Computed values

Formula; Symmetry; Theory; Remark; Result
orthorhombic Na2PdS2; Cmc21; HSE06 hybrid DFT; -; "volume of the unit cell (Z = 4) 401.6 Å³; volume per atom 20.08 Å³"
FeAlSb; P4/nmm; r2SCAN+rVV10; -; volume of the unit cell (36 atoms) 646.9 Å³
rhombohedral AlAs2B; R3m; PET-OMat-S (machine-learned potential); -; volume of the unit cell (hexagonal axes, 12 atoms) 224.7 Å³
tetragonal NZr2; P42/mnm; PET-MAD-S 1.6 (machine-learned potential); -; "volume of the unit cell (6 atoms) 96.90 Å³; volume per atom 16.15 Å³"
TlPbIBr2; Cmc21; AM05; -; volume of the unit cell (Z = 4) 745.6 Å³
orthorhombic AlCoCuTi; Pmmm; DFT (PBE); -; volume of the unit cell (4 atoms) 52.43 Å³
tetragonal CuNb2Pt; P4/mmm; DFT (PBE); -; "volume of the unit cell 64.81 Å³; number of formula units Z 1; volume per atom 16.20 Å³"
Tm2PdPtP2; P-4m2; r2SCAN meta-GGA; -; volume of the unit cell (Z = 1) 119.9 Å³
Cs2AgCrCl6; Fm-3m; r2SCAN+U+rVV10; -; "volume of the unit cell (Z = 4) 1045 Å³; volume per atom 26.12 Å³"
ZnGeN2; R-3m; r2SCAN meta-GGA; -; "volume of the unit cell (hexagonal axes) 114.3 Å³; number of atoms in the cell 12"
tetragonal AlCo4Mn3; I4/mmm; r2SCAN meta-GGA; -; "volume of the unit cell 182.2 Å³; number of formula units Z 2"
hexagonal C2GaMn2Ti; P63/mmc; DFT (PBEsol); -; "volume of the unit cell 126.4 Å³; number of formula units Z 2; volume per atom 10.53 Å³"
tetragonal LiO2V; P4/mmm; CHGNet 0.3.0 (machine-learned potential); not the ground state; "volume of the unit cell (4 atoms) 35.80 Å³; volume per atom 8.949 Å³"
trigonal Sb4Se4Si; P-3m1; r2SCAN+rVV10; -; "volume of the unit cell 240.9 Å³; number of formula units Z 1"
IrCo5Al6; Cmmm; HSE06 hybrid DFT; -; "volume of the unit cell 276.9 Å³; number of formula units Z 2"
orthorhombic Nb2Ni; Fmmm; HSE06 hybrid DFT; -; volume of the unit cell (Z = 4) 182.7 Å³